## tetragonal Li7O2I3 in I4/mmm, no. 139
PBEsol results
remark: without LO-TO splitting
top optical phonon: 580 cm⁻¹

## orthorhombic Al2NiS4 in Imma, no. 74
r2SCAN results
remark: without LO-TO splitting
top optical phonon: 440 cm⁻¹

## orthorhombic AlMgSc in Imma, no. 74
PBEsol results
remark: without LO-TO splitting
top optical phonon: 441 cm⁻¹

## cubic SnSc2Se4 in Fd-3m, no. 227
PBEsol results
remark: without LO-TO splitting
top optical phonon: 267 cm⁻¹

## YHBrI in P63mc, at 1 GPa
r²SCAN+D3(BJ) results
remark: without LO-TO splitting
top optical phonon: 1040 cm⁻¹

## trigonal LuCuSe2 in P3m1, no. 156
PBEsol results
remark: without LO-TO splitting
top optical phonon: 228 cm⁻¹

## AlZr3C2 MAX phase
r2SCAN results
remark: without LO-TO splitting
top optical phonon: 597 cm⁻¹

## AlB2-type Zn2Sc, under biaxial strain of -3% in the (0001) plane, other dimensions fixed
HSE06 results
remark: without LO-TO splitting
top optical phonon: 250 cm⁻¹

## orthorhombic Pd4Y3As4 in Immm, no. 71
PET-OMat-S (machine-learned potential) results
remark: without LO-TO splitting
top optical phonon: 274 cm⁻¹

## Ca4AsSeSCl in I-4m2, +1% uniaxial strain along [100], other dimensions held
PBEsol results
remark: without LO-TO splitting
top optical phonon: 226 cm⁻¹

## tetragonal cobalt distannide in I4/mcm, no. 140, uniaxial strain ∥ [100]: +1.2%
HSE06 results
remark: without LO-TO splitting
top optical phonon: 234 cm⁻¹

## orthorhombic GaInBAs3 in Imm2, no. 44
r2SCAN results
remark: without LO-TO splitting
top optical phonon: 572 cm⁻¹